Simulation summary

We ran r2SCAN+rVV10 on Rb2HgPoS in P21/m and found that its average QTAIM charge of Rb is 0.79 e, its average QTAIM charge of Hg is 0.08 e, its average QTAIM charge of Po is -0.61 e and its average QTAIM charge of S is -1.06 e. When Zr2Ga2Al in Fdd2 is calculated with DFT (r2SCAN), the 4d-projected electron count per Zr site in the occupied bands is 3.1, the mean energy of the filled zirconium 4d states measured from the Fermi level is -1.62 eV, the 4s-projected electron count per Ga site in the occupied bands is 1.0, the mean energy of the filled gallium 4s states measured from the Fermi level is -6.70 eV, the 4p-projected electron count per Ga site in the occupied bands is 2.3 and the mean energy of the filled gallium 4p states measured from the Fermi level is -2.90 eV. We ran hybrid DFT (HSE06) on C14H19BrO4 in P2_1 and found that its calculated Eg^dir is 5.22 eV and its calculated electronic band gap Eg with SOC included is 5.20 eV. When amorphous Bi0.5La0.5O1.5 is calculated with r2SCAN+rVV10 (remark: a learned potential made the glass; this method failed its lab check; its conductivities tend to be low), the diffuson thermal conductivity (Allen-Feldman) at 300 K is 0.544 W m-1 K-1 and the α(300 K) is 0.282 mm²/s. When Ba6PdPtAu in P-31c is calculated with DFT (r2SCAN), the formation energy from the elements is -0.6 eV atom⁻¹. We ran r2SCAN+rVV10 on Na2InPuI6 in R3 and found that its convex hull distance ΔE_hull is 37 meV per atom, its cohesive energy Ec is 2.96 eV atom⁻¹, its density is 4.77 g/cm³ and its formation energy with SOC is -1.196 eV atom⁻¹. We ran hybrid DFT (HSE06) on FrRh(SO4)2 in P-1 and found that its calculated E_gap is 3.6 eV. We ran DFT (r2SCAN) on Mg3Pb3Se5Te in P3m1 and found that its density is 5.122 g/cm³, its mean nearest-neighbour (NN) spacing is 2.718 angstrom, its lattice parameter a is 4.317 angstrom, its lattice parameter c is 24.45 angstrom and its average Pb-site bond length (4 nearest neighbors) is 3.022 angstrom. We ran r2SCAN+U on RbMnP3O9 in Pnma and found that its band-gap shift per unit pressure is -63.8 meV/GPa, its calculated volumetric deformation potential of the energy gap is 2.37 eV, its calculated slope of the minimum direct gap vs. ln(V/V0) is 2.50 eV, its d(log moment)/d(log volume) is 0.00 and its bulk modulus B is 37.2 GPa. When Mg3Ga8 in C2/m is calculated with DFT (r2SCAN), the 4s-projected electron count per Ga site in the occupied bands is 1.2, the mean energy of the filled gallium 4s states measured from the Fermi level is -5.93 eV, the 4p-projected electron count per Ga site in the occupied bands is 2.3 and the mean energy of the filled gallium 4p states measured from the Fermi level is -3.79 eV. We ran HSE06 + SOC on n-type carriers in LiH3As2O7 in C2/m and found that its thermopower S with 1e+18 carriers/cm³ at 300 K is -414 μV K⁻¹, its thermopower S with 1e+19 carriers/cm³ at 300 K is -222 μV K⁻¹ and its thermopower S with 1e+20 carriers/cm³ at 300 K is -74 μV K⁻¹. When Rb3Au3Zn4 (01-13) in P-3m1 is calculated with DFT (LDA), the work function φ is 2.9 eV. When Ti4VRh3 (001) in I4/mmm (top layer 2 Ti, then VRh) is calculated with DFT (r2SCAN), the work function φ is 3.7 eV. When Sc3O (11-20) in P6_322 (thickness t = 13.9 Å) is calculated with hybrid DFT (HSE06), the calculated E_gap is 0.0 eV. We ran DFT (r2SCAN) on Fe6GaGe in P4/mmm and found that its bulk modulus K is 160 GPa. We ran hybrid DFT (HSE06) on GeAsP in C2 and found that its calculated E_gap is 2.1 eV. When TiFeRhSn in F-43m is calculated with DFT (r2SCAN), the shear modulus μ is 71.8 GPa, the Young's modulus is 189 GPa, the Poisson's ratio ν is 0.31, the density is 8.98 g/cm³, the bulk modulus B is 169 GPa and the Ranganathan–Ostoja-Starzewski anisotropy index is 0.50. We ran hybrid DFT (HSE06) on Ba2Ag(PO4)2 in C2/m and found that its calculated E_gap is 2.2 eV. When Sr8Pt8PoTe7O48 in P312 is calculated with r2SCANh, the density is 6.72 g/cm³ and the energy above the lowest-energy combination of other phases is 1 meV per atom. We ran DFT-PBEsol on EuIrSn2 (010) in Cmcm (thickness t = 11.0 Å) and found that its near-EF spin polarization is 69.51 % and its largest on-site spin moment is 6.831 μ_B. When Sc2Mn3Co in Cmcm is calculated with DFT (r2SCAN), the bulk modulus K is 85 GPa. We ran r2SCAN+rVV10 on β-Mg2Si(111) with a cubic CaF2(111) overlayer and found that its work of separation is 0.498 J m⁻², its closest atomic contact across the interface is 2.04 angstrom and its interface dipole barrier is -0.883 eV. Experimentally, LaTaON2 (perovskite) has an optical gap of 2.0 eV (powder, 298 K, diffuse reflectance onset). We ran r2SCAN + SOC on LaTaON2 in Fmmm and found that its r2SCAN+SOC band gap is 0.98 eV. We ran DFT (r2SCAN) on NbFe4Pt in F-43m (remark: metallic, and in good metals electrons carry most of the heat) and found that its bulk modulus divided by modulus of rigidity is 2.02, its longitudinal sound velocity is 5.56 km/s, its transverse elastic wave velocity vt is 3.04 km/s, its mean sound speed is 3.39 km/s, its Debye temperature TD is 427 K and its κ_min is 1.2 W m-1 K-1. When V6FeCo in P4/mmm is calculated with DFT (r2SCAN), the absorptive part of the interband relative permittivity at 0.5 eV is 103, the absorptive part of the interband relative permittivity at 0.75 eV is 77, the absorptive part of the interband relative permittivity at 1 eV is 64, the absorptive part of the interband relative permittivity at 1.25 eV is 49, the absorptive part of the interband relative permittivity at 1.5 eV is 41 and the absorptive part of the interband relative permittivity at 2 eV is 39. When SrAgZn in P4/nmm is calculated with PET-MAD-S 1.6 (machine-learned potential), the volume is 26 Å^3/atom. We ran DFT (r2SCAN) on RbHf8Nb3N12 in P-6m2 and found that its volume is 12 Å^3/atom. We ran DFT (r2SCAN) on a disordered solid solution of Y0.25Fe0.75Pd3 in Pm-3m and found that its volume is 15 Å^3/atom. We ran r2SCAN+rVV10 on CsReCl6 in C2/c and found that its DOS at EF with SOC is 0.42 per eV per atom. We ran r2SCAN+rVV10 on P3121 BeF2(10-10) on Pmc21 ScAlN2(110) [wurtzite (10-10)] and found that its closest atomic contact across the interface is 1.63 angstrom. When Al2TaNbO8 in Cm is calculated with revTPSS, the calculated E_gap is 3.8 eV. We ran DFT (r2SCAN) on Chevrel-phase AgMo6S8 and found that its ⟨V_Bader⟩(Ag) is 20.6 Å³, its ⟨V_Bader⟩(Mo) is 13.2 Å³ and its ⟨V_Bader⟩(S) is 21.8 Å³.